Compound  Symmetry  Case  Functional  Remark  Result
rhombohedral BaCN2  -  V_Ba  r2SCAN with HSE06 band edges  further charges may be stable; By its imaginary polar vibration the perfect crystal would distort at 0 K, and these numbers are for the undistorted form  zero phonon line (electron capture at charge -1) 1.74 eV; relaxation energy (electron capture at charge -1) 0.83 eV; mean phonon energy (electron capture at charge -1) 48 meV; lower bound on the Huang Rhys factor (electron capture at charge -1) 17.2; classical barrier to nonradiative capture (electron capture at charge -1) 0.25 eV; emission peak if radiative (electron capture at charge -1) 0.91 eV
Pb3GeO5  P21, No. 4  Sb_Ge  r2SCAN with HSE06 band edges  -  zero phonon line (hole capture at charge -1) 1.90 eV; relaxation energy (hole capture at charge -1) 0.91 eV; mean phonon energy (hole capture at charge -1) 49 meV; lower bound on the Huang Rhys factor (hole capture at charge -1) 18.7; classical barrier to nonradiative capture (hole capture at charge -1) 0.27 eV; emission peak if radiative (hole capture at charge -1) 1.00 eV
La3AgSiSe7  P63, No. 173  Zr_La  r2SCAN with HSE06 band edges  -  zero phonon line (hole capture at charge 0) 1.71 eV; relaxation energy (hole capture at charge 0) 0.35 eV; mean phonon energy (hole capture at charge 0) 18 meV; lower bound on the Huang Rhys factor (hole capture at charge 0) 19.5; classical barrier to nonradiative capture (hole capture at charge 0) 1.29 eV; emission peak if radiative (hole capture at charge 0) 1.35 eV
C  Fd-3m  Pt on C's site  DFT-HSE06  -  zero phonon line (electron capture at charge +1) 2.84 eV; relaxation energy (electron capture at charge +1) 0.30 eV; mean phonon energy (electron capture at charge +1) 85 meV; classical barrier to nonradiative capture (electron capture at charge +1) 5.31 eV; emission peak if radiative (electron capture at charge +1) 2.54 eV; emission width at 300 K (electron capture at charge +1) 0.39 eV
CaSi2O5  P-1  Ca vacancy, site 2i at 0.32 0.96 0.32  r2SCAN with HSE06 band edges  -  zero phonon line (electron capture at charge -1) 5.24 eV
RbPaS3  Pm-3m, No. 221  V_Pa  r2SCAN+rVV10 with HSE06 band edges  -  zero phonon line (hole capture at charge -2) 1.21 eV; classical barrier to nonradiative capture (hole capture at charge -2) 0.00 eV
BaAl4S7  Pmn21, No. 31  S_Al, Wyckoff position 4b at (0.25, 0.18, 0.42)  r2SCAN with HSE06 band edges  further charges may be stable  zero phonon line (hole capture at charge -3) 2.31 eV; relaxation energy (hole capture at charge -3) 0.61 eV; mean phonon energy (hole capture at charge -3) 31 meV; lower bound on the Huang Rhys factor (hole capture at charge -3) 19.4; classical barrier to nonradiative capture (hole capture at charge -3) 1.19 eV; emission peak if radiative (hole capture at charge -3) 1.70 eV
monoclinic Y4Al2O9  -  Co_Y, Wyck. 4e, frac. coords [0.28, 0.09, 0.81]  r2SCAN with HSE06 band edges  -  zero phonon line (electron capture at charge 0) 3.32 eV; relaxation energy (electron capture at charge 0) 1.23 eV; mean phonon energy (electron capture at charge 0) 66 meV; lower bound on the Huang Rhys factor (electron capture at charge 0) 18.5; classical barrier to nonradiative capture (electron capture at charge 0) 0.89 eV; emission peak if radiative (electron capture at charge 0) 2.09 eV